First-principles data

CrIn2N3 [No. 12] / optPBE-vdW / unit cell volume 143.3 Å³ / number of atoms in the cell 12
Hg3CdSeTe3 [No. 25] / Stillinger-Weber (force field) / unit-cell volume 257.6 Å³ / number of formula units Z 1 / volume per atom 32.20 Å³
Ag2CdSiTe2Se2 [C2] / r2SCAN+rVV10 / unit cell volume 446.2 Å³ / number of atoms in the cell 16
CoTi2 [No. 139] / N12 / volume of the unit cell (Z = 2) 82.71 Å³
Zn2CdMgS4 [No. 156] / SevenNet-l3i5 (machine-learned potential) / unit cell volume (8 atoms) 179.2 Å³ / volume per atom 22.40 Å³
ZnSe / PBE+U / cell volume V (Z = 4) 185.3 Å³
TiAl [P4/nmm] / r2SCAN meta-GGA / cell volume V (4 atoms) 65.31 Å³ / volume per atom 16.33 Å³
SnGaAlO5 [No. 10] / DFT (PBE) / unit cell volume (Z = 4) 374.4 Å³ / volume per atom 11.70 Å³
IrSrO3 [No. 74] / r2SCAN+D3(BJ)-ATM / unit cell volume (Z = 4) 244.0 Å³
CoTaGe2 [No. 129] / DFT-LDA / unit-cell volume 112.5 Å³ / number of formula units Z 2 / volume per atom 14.06 Å³
Ag2CuTeS3I [No. 8] / DFT (PBEsol) / conventional cell volume 381.0 Å³ / number of formula units Z 2 / volume per atom 23.81 Å³
Ag / rSCAN / unit cell volume (4 atoms) 69.16 Å³ / volume per atom 17.29 Å³
V2MnPb3O9 [No. 63] / PBE+U / cell volume (60 atoms) 830.4 Å³
Al2ReNbLi2 [No. 129] / r2SCAN meta-GGA / cell volume (Z = 2) 203.6 Å³
Ir2TiHfY [No. 22] / rMS-RPBEl / conventional cell volume 407.6 Å³ / number of atoms in the cell 20 / volume per atom 20.38 Å³
PtRu2 [No. 164] / r2SCAN meta-GGA / cell volume V 42.45 Å³ / number of formula units Z 1 / volume per atom 14.15 Å³
PtIrYSi [No. 63] / r2SCAN meta-GGA / unit cell volume 289.4 Å³ / number of formula units Z 4
Ni3IrSi8 [No. 123] / MACE-MPA-0 (machine-learned potential) / cell volume V (Z = 1) 167.9 Å³
LaCrCl5F [I4mm] / HSE06 hybrid DFT / unit cell volume 484.5 Å³ / number of formula units Z 2
BaSeS3 [No. 11] / DFT (PBEsol) / cell volume V 258.8 Å³ / number of atoms in the cell 10 / volume per atom 25.88 Å³
SnCdCu2Se2Te2 [No. 42] / PET-OMAD-S (machine-learned potential) / unit cell volume 854.0 Å³ / number of atoms in the cell 32
AlGaO3 [R3c] / DFT (PBE) / unit-cell volume (hexagonal axes, Z = 6) 281.6 Å³
ZnCa5O6 [No. 12] / r2SCAN meta-GGA / volume of the unit cell (Z = 2) 313.7 Å³
GaCuLaCa [No. 216] / MS2 / unit cell volume (Z = 4) 386.4 Å³